1. CuAu$_3$(100) on a tetragonal GeO$_2$(100) substrate: r²SCAN+rVV10 minimum atom–atom distance between film and substrate 1.99 Å, interface dipole -1.39 eV
2. ZrNbSe4 (space group P2/m), +3% uniaxial strain along [001]: r²SCAN+rVV10 cell volume per atom 24.1 A^3/atom
3. Mn$_2$HSBr (space group No. 107): r²SCAN+rVV10 cell volume per atom 18.4 A^3/atom
4. CrSbSe$_4$O$_{12}$ (space group No. 14): r²SCAN+U Cr-site μ$_{spin}$ magnitude (incl. SOC) 2.42 Bohr magnetons
5. ordered Cs$_{0.5}$Rb$_{0.5}$AlI$_4$ (space group No. 148): r²SCAN+rVV10 iodine 5p band centre (filled states only, valence band top at zero) -1.13 eV
6. LuFe4Ge2 (space group P42/mnm): r2SCAN plasma frequency 3.41 eV, rms band velocity at the Fermi level 3.67 ×10⁵ m/s, product of resistivity and mean free path 18.3 ×10⁻¹⁶ Ω m², smallest principal plasma frequency 3.13 eV, largest principal value of ω$_p$ 3.92 eV, resistivity–mean free path product along the best axis 15.4 ×10⁻¹⁶ Ω m²
7. Ga$_3$AuY$_2$ (space group No. 8): r2SCAN (ρλ)_max (worst transport axis) 24.2 ×10⁻¹⁶ Ω m², current spin polarisation P 30 %
8. Al$_2$K$_2$Si$_3$O$_{10}$ (space group No. 43): r2SCAN electric field gradient V$_{zz}$ at K 1.79 ×10²¹ V/m², EFG asymmetry parameter η at the K site 0.59, size of the K NMR quadrupolar coupling C$_Q$ 2.61 MHz, highest K NQR frequency 1.38 MHz, electric field gradient V$_{zz}$ at Al 0.64 ×10²¹ V/m², EFG asymmetry parameter η at the Al site 0.93
9. AlLa$_5$Si$_2$O$_{13}$ (space group No. 6): r²SCAN shifted to the HSE06 gap photon energy at which the direct absorption coefficient reaches 1 μm⁻¹ 6.39 eV, theoretical E$_{onset}$ − E$_g$ 0.27 eV, photon energy at which the direct absorption coefficient reaches 10 μm⁻¹ 6.85 eV, direct absorption coefficient at 589 nm 0.00 per μm, theoretical maximum power conversion efficiency of a 0.5 μm thick solar cell from direct absorption 0.0 %
10. AgLuFr$_2$I$_6$ (space group No. 225): r²SCAN+SOC harmonic mean of the directional hole effective masses 0.546 m_0
11. KCO$_2$N$_5$ (space group No. 14): r2SCAN O–N nearest-neighbor distance 1.23 Å, minimum N–N interatomic distance 1.32 Å, C–N nearest-neighbor distance 1.33 Å, K–N nearest-neighbor distance 2.85 Å
12. Sc2Ti13Re4Os2B18 (space group Cmmm): PBEsol E$_f$ -0.88 eV atom⁻¹
13. Pt$_3$Cr$_3$Ti$_2$ (space group No. 47), j: 0.57, double counting: fixed, bands: r2scan, kelvin: 600: r²SCAN+DMFT at 600 K with J = 0.57 eV and a fixed double counting, paramagnetic energy gap from paramagnetic DMFT 0.0 eV, maximum persistent local moment μ$_{loc}$ (one Cartesian component, paramagnetic DMFT) 1.14 Bohr magnetons, maximum instantaneous local moment along a single axis (DMFT) 2.267 Bohr magnetons
14. VMgO$_2$ (space group No. 227), T/K = 300: r²SCAN+U upper cut-off frequency enclosing 50% of the integrated spectral thermal conductivity κ(ω) for 100 nm grains 154 1/cm, upper cut-off frequency enclosing 90% of the integrated spectral thermal conductivity κ(ω) for 100 nm grains 348 1/cm
15. I-42d CdSnP2(110) on P-4m2 AlInAs2(100) [zincblende (110)]: HSE06 (remark: not checked against measurements) valence-band offset (film minus the substrate) -0.22 eV, conduction-band offset (film minus the substrate) -0.43 eV
16. MoNb$_2$B$_6$ (space group No. 191): r2SCAN spectral extent of optical hyperbolicity 0.00 eV, average interband contribution to Im(ε) in the 800–2500 nm range 59
17. CrRb$_4$S$_4$ (space group No. 137): r²SCAN+rVV10 effective DOS N$_v$ (T = 300 K) 8.6e+19 cm⁻³, energy separation to the next valence band of the same spin 0.03 eV, energy offset to the valence-band maximum of the other spin channel 0.83 eV
18. C$_8$H$_{12}$CdN$_6$S$_4$ (space group No. 14): r²SCAN+rVV10 effective electron mass at 2° to the a direction 1.6 m_0, effective electron mass at 2° to the ab-plane normal 22 m_0, electron m* (∥ b) 32 m_0
19. ordered Mg$_{0.2}$Cd$_{0.8}$Se (space group No. 82), Mg monovacancy (VMg): r²SCAN+rVV10 with HSE06 band edges (remark: further charges may be stable) (1-/2-) level relative to the valence band maximum 1.04 eV, (1-/2-) level's depth below the conduction band minimum 0.90 eV
20. MoSBr (space group No. 216): r²SCAN shifted to the HSE06 gap static refractive index n(0) 2.93, electronic contribution to the dielectric constant 8.56, refractive index at a wavelength of 589 nm 3.36, photon energy at which the direct absorption coefficient reaches 1 μm⁻¹ 2.11 eV, theoretical E$_{onset}$ − E$_g$ 0.32 eV, photon energy at which the direct absorption coefficient reaches 10 μm⁻¹ 2.50 eV
21. SnCuAg(110) surface (space group No. 216), 10.7 Å thick film: HSE12s workfunction 4.44 eV
22. W$_{11}$TaTi$_8$N$_{20}$ (space group No. 6): r2SCAN bulk modulus B 361 GPa
23. K3Mg2CdH9 (space group P-3m1): HSE06 theoretical E$_g$^dir 2.91 eV, theoretical fundamental gap including spin–orbit effects 2.08 eV
24. Ba3In2O5F2 (space group I4/mmm), (105) surface, ending in half a plane of BaIn2O2 over Ba, from the bulk band edges: r2SCAN CBM depth below vacuum 0.98 eV
25. AlGaFe (space group No. 47): r2SCAN electric field gradient V$_{zz}$ at Ga 16.2 ×10²¹ V/m², EFG asymmetry parameter η at the Ga site 0.66, size of the Ga NMR quadrupolar coupling C$_Q$ 67.2 MHz, highest Ga NQR frequency 36.0 MHz
26. CoMg$_2$H$_6$ (space group No. 225): r2SCAN ρ 2.96 g cm⁻³, energy above the lowest-energy combination of other phases 39 meV atom⁻¹, atomisation energy per atom 2.70 eV atom⁻¹, density of states at the Fermi level 0.12 per eV per atom
27. BaGa2Sn4 (space group Cmmm): r2SCAN per-atom electron population of the occupied Ba(5p) states 6.0, DOS-weighted average of E − E$_F$ over occupied Ba 5p states -14.22 eV, per-atom electron population of the occupied Ga(4s) states 1.3, DOS-weighted average of E − E$_F$ over occupied Ga 4s states -6.02 eV, per-atom electron population of the occupied Ga(4p) states 2.1, DOS-weighted average of E − E$_F$ over occupied Ga 4p states -3.53 eV
28. Ca4Ni2Ga3 (space group C2/m): r2SCAN Ni–Ga nearest-neighbor distance 2.43 Å, Ca–Ni nearest-neighbor distance 2.83 Å
29. ZnCuSr$_2$O$_4$ (space group No. 123), (001)-plane biaxial strain: +1%: PBEsol cell volume per atom 15.8 A^3/atom
30. GaPtScGe (space group No. 38): r2SCAN plasma frequency 3.72 eV, rms band velocity at the Fermi level 4.75 ×10⁵ m/s, product of resistivity and mean free path 20.6 ×10⁻¹⁶ Ω m², smallest principal plasma frequency 3.20 eV, largest principal value of ω$_p$ 4.16 eV, resistivity–mean free path product along the best axis 16.2 ×10⁻¹⁶ Ω m²
31. LiC$_2$N$_2$Br (space group No. 12): PBEsol isotropic aggregate V$_S$ 2.267 km s⁻¹, Debye temperature (elastic) 296.6 K
32. GaPt$_3$Ca$_2$Ge$_4$ (space group No. 115): r2SCAN Pt–Ge nearest-neighbor distance 2.45 Å, Ga–Ge nearest-neighbor distance 2.59 Å, Ca–Ge nearest-neighbor distance 3.21 Å